Simulation summary

rhombohedral KErS₂ (101̄1) deposited on cubic ScAuSn (110) by r²SCAN+rVV10 -> work of separation 1.08 J/m², shortest distance across 2.64 Å, interface dipole -1.95 eV
Ga₃Sr₆Zn in P2₁/m, #11 by r2SCAN -> volume 35.9 Å³/atom
CuRhS2 in R-3m by r2SCAN -> field gradient Vzz (S) -0.092 ×10²¹ V/m², field gradient's asymmetry (S) 0.00, quadrupole coupling size (S) 0.154 MHz, highest NQR line (S) 0.077 MHz
Hg₆S₅Te in P31m, #157 by r2SCAN (remark: without LO-TO splitting) -> highest zone-center phonon 272 cm-1
Co₃Hf₂Nb in R3̄m, #166 by r2SCAN -> largest atomic moment 0.97 μB, magnetisation 0.00 T, size of the spin polarisation at Fermi level 0.00 %, lead of parallel spins over the best other order -10 meV per magnetic atom
LiPuBi in Pnma by r2SCAN -> density 10.07 g/cm³, energy above competing phases -16 meV/atom, cohesive energy 3.08 eV/atom
ordered Mg₀.₅Zn₀.₅O in C2/m, #12, (001) biaxial strain, ε = +3% by r2SCAN -> longest distance from Zn to its first shell of neighbours 2.204 Å, strain normal to the (001) plane -1.756 %
InRh₂Sc₂ in Immm, #71 by r2SCAN -> electrons per atom (filled shells, In 5p) 2.4, band centre from the Fermi level (filled shells, In 5p) -2.96 eV
Y3MnGaS7 in P63 by r2SCAN -> rms displacement along one axis at 298 K (Y) 0.092 Å, rms displacement along one axis at 298 K (Mn) 0.098 Å, rms displacement along one axis at 298 K (Ga) 0.088 Å, rms displacement along one axis at 298 K (S) 0.089 Å
FeInPd₄ in C2/m, #12 by r2SCAN -> electrons per atom (filled shells, In 5p) 2.2, band centre from the Fermi level (filled shells, In 5p) -3.66 eV
ordered SnTe₀.₅S₁.₅ in C2/m, #12, nitrogen replacing sulfur (N_S), 4i site at (0.03, 0, 0.83), under the growth conditions most favorable for the defect by r²SCAN+rVV10 with HSE06 band edges -> formation energy with Fermi level at valence band top (charge +1) 2.18 eV, formation energy with Fermi level at valence band top (charge -1) 3.53 eV
N₂O₄ in P1̄, #2, n-type conduction by HSE06 + spin-orbit coupling -> Seebeck coefficient at 300 K (doping 1e+18 per cm³) -680 μV/K, Seebeck coefficient at 300 K (doping 1e+19 per cm³) -482 μV/K, Seebeck coefficient at 300 K (doping 1e+20 per cm³) -285 μV/K, Seebeck coefficient at 300 K (doping 1e+21 per cm³) -106 μV/K
Al₂BaSe₄ in Cccm, #66, holes in the valence band by r²SCAN + spin-orbit coupling -> highest power factor over relaxation time (300 K) 8.8 ×10¹⁰ W/(m K² s), highest power factor over relaxation time (600 K) 20 ×10¹⁰ W/(m K² s), highest power factor over relaxation time (900 K) 26 ×10¹⁰ W/(m K² s)
α-As, uniaxial strain ε = +2% along [11̄00] by vdW-DF3-opt2 (remark: without LO-TO splitting) -> highest zone-center phonon 238 cm-1 [experiment: unstrained As (A7, R-3m): highest zone-centre phonon = 257 cm⁻¹ (A1g mode, approximate, Raman spectroscopy)]
S₃SeSn₃ in P2₁/m, #11 by HSE06 + spin-orbit coupling -> undoped Seebeck coefficient (300 K) 32 μV/K, undoped Seebeck coefficient (600 K) 38 μV/K, undoped Seebeck coefficient (900 K) 19 μV/K
CaNb₂O₈Ta in Cmmm, #65 by r2SCAN -> quadrupole coupling size (Ta) 884 MHz, field gradient Vzz (Nb) 6.97 ×10²¹ V/m², field gradient's asymmetry (Nb) 0.41, quadrupole coupling size (Nb) 54.0 MHz, highest NQR line (Nb) 8.87 MHz
BaCaCs₂Se₄Zn in Cm, #8 by AM05 -> calculated band gap 1.67 eV
Au₂GaIn₂ in P2₁/m, #11 by r2SCAN -> permittivity at 633 nm (ε1) -14, permittivity at 633 nm (ε2) 20
B₁₂NaSr in Fm3̄m, #225 by r2SCAN -> permittivity at 633 nm (ε1) 2.2, permittivity at 633 nm (ε2) 0.46
BaAg2F4 in I41/a by r2SCAN -> hole mass (in the ab plane) 7.4 m_e, hole mass (along c) 24 m_e
PbFCl-type NdSF (001)/orthorhombic Ta₃N₅ (001) interface by r²SCAN+rVV10 with HSE06 band edges (remark: 4f levels left out) -> valence offset (film less substrate) -1.12 eV, conduction offset (film less substrate) -1.31 eV
GdN₃Y₂ in P3̄m1, #164 by r²SCAN + spin-orbit coupling -> spin magnetisation 0.91 T
BaF₂MgS in P4mm, #99 by PET-MAD-S 1.6 (machine-learned potential) -> lowest optical phonon at the zone centre (negative if imaginary) 113.3 cm⁻¹, mean lattice thermal conductivity at 300 K 2.713 W/(m K), lattice thermal conductivity across the c axis at 300 K 2.982 W/(m K), lattice thermal conductivity along the c axis at 300 K 2.175 W/(m K), mean lattice thermal conductivity at 300 K with a single isotope of each element 2.720 W/(m K)
La₃P₅Zr in P6₃/mcm, #193 by r2SCAN -> colour CIELAB (L*) 71, colour CIELAB (a*) 1, colour CIELAB (b*) 0.00, colour CIELAB (C*) 1
amorphous B₂O₃ on top of InAs by r2SCAN (remark: a learned potential made the glass; this method failed its lab check) -> insulator density 1.553 g/cm³, insulator's optical permittivity 1.930
GaNi₄Zn₃ in Pmma, #51 by r2SCAN -> interband ε2 (0.5 eV) 41, interband ε2 (0.75 eV) 39, interband ε2 (1 eV) 23, interband ε2 (1.25 eV) 18, interband ε2 (1.5 eV) 17, interband ε2 (2 eV) 13
Ti4ZnIn3 in P4/mmm by r2SCAN -> resistivity times mean free path along worst axis 124 ×10⁻¹⁶ Ω m²
NiO₆Si₂Sr in C2/c, #15 by r²SCAN+U -> bulk over shear modulus 1.83, longitudinal sound speed 7.16 km/s, transverse sound speed 4.02 km/s, mean sound speed 4.48 km/s, Debye temperature 591 K, minimum lattice thermal conductivity 1.7 W/(m K)
Al₃MgSc₅ in P6₃/mcm, #193 by r2SCAN -> states at the Fermi level per eV per atom of its element (Sc 3d) 1.05, states at the Fermi level per eV per atom of its element (Al 3p) 0.17
Ta2Si in P-3m1, -1% biaxial strain in the (10-10) plane by PBEsol -> volume 17.1 Å³/atom
CaGe₂Rh₂Sr in P4mm, #99 by r2SCAN -> mean Bader charge (Sr) 1.28 e, mean Bader charge (Ca) 1.32 e, mean Bader charge (Rh) -0.68 e, mean Bader charge (Ge) -0.62 e
TlCdSbBr6 in P312 by vdW-DF3-opt2 -> hole mass (harmonic mean over directions) 2.576 m_e